First-principles data

Calculations on CsFeI4 (I41/a) with r²SCAN+U+rVV10 yield a density of 4.11 g/cm³ and an energy above competing phases of 73 meV/atom. With GGA-PBEsol, we obtain for B4AsN3 (P-43m, No. 215) a bulk modulus of 268 GPa. Calculations on EuCa3N2I2 (Pm, No. 6) with r2SCAN meta-GGA yield a largest atomic moment of 6.67 μB, a magnetisation of 0.44 T and a lead of parallel spins over the best other order of 1 meV per magnetic atom. Calculations on bcc V (+0.5% biaxial strain in the (001) plane) with r2SCAN meta-GGA yield a resistivity times mean free path, ρλ (in the basal plane) of 3.578 10⁻¹⁶ Ω m², a resistivity times mean free path, ρλ (along c) of 3.524 10⁻¹⁶ Ω m², an energy relative to the unstrained cell of 0.476 meV/atom and a mean in-plane stress, positive in tension of 1.240 GPa.